DFT results

## Y3Ni4Ga4 (space group Immm)
r²SCAN, from the optical spectrum results
plasma frequency of the conduction electrons: 3.99 eV